DFT results

formula; symmetry; method; lightness in the CIE L*a*b* color space; a* coordinate in CIELAB color space; b* (CIELAB color); chroma (C*ab)
Ba3Bi2In9; #71; DFT-r2SCAN; 82; 1; 0.00; 1
LaSbZn; #156; r²SCAN+rVV10; 72; 2; 3; 3
BiY6Zn2; #71; DFT-r2SCAN; 76; 2; 4; 5
Ir3Mg2Si; #166; DFT-r2SCAN; 80; 0.00; 1; 1
Mo5V5W2; #12; DFT-r2SCAN; 81; 0.00; 1; 1
Au6BiPd2; #12; DFT-r2SCAN; 81; 1; 4; 4
LaPt2Si2Y; #164; DFT-r2SCAN; 79; 1; 24; 24
CInNSc3; #164; DFT-r2SCAN; 74; 2; 14; 14
MgRhSi2; Cmcm; DFT-r2SCAN; 75; -2; -1; 3
Ca2CuGa3; Pmm2; DFT-r2SCAN; 84; 2; 20; 20
CuMoPd2; #123; DFT-r2SCAN; 83; 0.00; -2; 2
Zr2C; P42/mnm; DFT-r2SCAN; 69; -2; 0.00; 2
half-Heusler lanthanum platinum bismuthide; -; r²SCAN+rVV10; 79; -6; 26; 27
TlMo6Se8; R-3; DFT-r2SCAN; 70; -3; 2; 3
InSbSe2; R-3m; r²SCAN+rVV10; 86; 1; 6; 6
YCu6Al6; Immm; DFT-r2SCAN; 80; 0.00; 2; 2